Computed values

Mg2ZrSn (space group P4/mmm)
functional: r²SCAN+rVV10
ħω_p,a: 4.27 eV
plasma frequency ωp along b: 4.27 eV
plasma energy along the c direction: 3.63 eV
largest principal value of the plasma frequency tensor: 4.27 eV

Mg2BiN (space group P63/mmc)
functional: r2SCAN meta-GGA
ħω_p,a: 7.69 eV
plasma frequency ωp along b: 7.69 eV
plasma energy along the c direction: 0.22 eV